DFT results

[PBE] rock-salt MgS (Fm-3m), at 15 GPa: conduction-band effective mass = 0.35 mₑ